tetragonal ordered Sc4ZrZn0.5Hg0.5 [I4/mmm, No. 139]
functional: r²SCAN
cell volume V (24 atoms): 553.5 Å³

trigonal BeSeTeZn [P3m1, No. 156]
functional: GGA-PBEsol
cell volume (Z = 1): 88.56 Å³

Mg3As2P4 [P-43m]
functional: GGA-PBEsol
unit cell volume: 200.0 Å³
number of atoms in the cell: 9
volume per atom: 22.22 Å³

AuSn [I4/mmm]
functional: optB88-vdW
volume of the conventional unit cell: 191.9 Å³
number of formula units Z: 4
volume per atom: 23.99 Å³